First-principles data

| Compound | Space group | System | Functional | Remark | Highest zone-center phonon frequency [cm⁻¹] |
|---|---|---|---|---|---|
| Au2SnSb | R-3m | - | r2SCAN meta-GGA | without LO-TO splitting | 115 |
| tetragonal rubidium silver hydride (RbAgH3) | I4/mmm | on the lattice of KAgH3 | DFT (PBEsol) | without LO-TO splitting | 1428 |
| monoclinic C5H8NO3PS | P2_1/c | at 4.5 GPa | HSE06+D3(BJ) | without LO-TO splitting | 3275 |
| Ca8PN4 | F-43m | - | DFT (PBEsol) | without LO-TO splitting | 473 |
| orthorhombic barium magnesium zirconium sulfide (Ba2MgZrS5) | Cmc2_1 | - | r²SCAN+rVV10 | without LO-TO splitting | 425 |
| orthorhombic rubidium cobalt sulfide (Rb2CoS2) | Ibam | - | r²SCAN+rVV10 | without LO-TO splitting | 311 |
| stannite Cu2ZnSiTe4 | I-42m | at 6 GPa | DFT (PBEsol) | without LO-TO splitting | 381 |
| monoclinic lead phosphide (PbP7) | P2_1/c | - | r2SCAN meta-GGA | without LO-TO splitting | 488 |
| MnP-type tungsten phosphide | - | +1% biaxial strain in the (010) plane | HSE06 hybrid DFT | without LO-TO splitting | 427 |
| cubic RaCaScPO6 | F-43m | - | PET-MAD-S 1.6 (machine-learned potential) | without LO-TO splitting | 750 |
| monoclinic sodium yttrium bismuth telluride (Na2YBiTe4) | P2/m | +2% biaxial strain in the (100) plane, other dimensions held | DFT (PBEsol) | without LO-TO splitting | 165 |
| trigonal Ga3AlAsSb3 | P3m1 | -3% uniaxial strain along [11-20], other dimensions held | PET-OMAD-S (machine-learned potential) | without LO-TO splitting | 332 |
| trigonal iron cobalt germanide (Fe2Co3Ge) | P-3m1 | - | r2SCAN meta-GGA | without LO-TO splitting | 285 |
| trigonal barium manganese tungsten oxide (BaMnWO6) | P312 | +1% uniaxial strain along [11-20] | CHGNet 0.3.0 (machine-learned potential) | without LO-TO splitting | 695 |
| trigonal FeGeSbO6 | P-31c | - | r²SCAN+U | without LO-TO splitting | 726 |
| rhombohedral Hg5Se3Te2 | R3m | - | MACE-MPA-0 (machine-learned potential) | without LO-TO splitting | 153 |
| tetragonal CaZnSbF | P4/nmm | - | r2SCAN meta-GGA | without LO-TO splitting | 270 |
| SiSn | P-6m2 | at 1 GPa | DFT (PBEsol) | without LO-TO splitting | 445 |
| orthorhombic Ta-Mo compound TaMo2 | Cmcm | - | EAM (force field) | without LO-TO splitting | 254 |
| stannite Ag2CdSnSe4 | - | +4.5% biaxial strain in the (110) plane | r2SCAN meta-GGA | without LO-TO splitting | 218 |
| Sr3EuRhO6 | R-3c | - | r2SCAN meta-GGA | without LO-TO splitting | 565 |
| orthorhombic chromium uranate | Pbcn | - | r²SCAN+U | without LO-TO splitting | 725 |
| monoclinic TiZr3SeTe7 | Pm | - | rVV10 | without LO-TO splitting | 232 |
| tetragonal W-Ru-Ni compound WRu2Ni | P4/mmm | - | r2SCAN meta-GGA | without LO-TO splitting | 235 |